DFT results

Calculations on V<sub>2</sub>AlO (P6<sub>3</sub>/mmc) with PBEsol+DMFT yield a Sommerfeld constant of 9.172 mJ/(mol K²).

With DFT-r2SCAN, we obtain for Ti5Ir3 (P4/mmm) a hull distance of 18 meV/atom, a crystal binding energy relative to isolated atoms of 6.41 eV per atom, a D(E<sub>F</sub>) of 0.56 per eV per atom, an unrenormalized Sommerfeld coefficient γ<sub>0</sub> of 10.48 mJ/(mol K²), a theoretical density of 11.18 g/cc and a formation energy per atom including spin-orbit coupling of -0.803 eV per atom.

With DFT-r2SCAN, we obtain for InRuO<sub>4</sub> (P2/c) a 50 K vibrational entropy of 5.4 J/(mol K), a 100 K vibrational entropy of 24.6 J/(mol K), a 200 K vibrational entropy of 69.0 J/(mol K), a 298 K vibrational entropy of 109.2 J/(mol K), a 600 K vibrational entropy of 198.6 J/(mol K) and a 1000 K vibrational entropy of 271.2 J/(mol K).

With r2SCAN+U, we obtain for FeAs2O7 (C2) a hull distance of 119 meV/atom, a D(E<sub>F</sub>) of 0.17 per eV per atom, an unrenormalized Sommerfeld coefficient γ<sub>0</sub> of 4.1 mJ/(mol K²) and a theoretical density of 4.31 g/cc.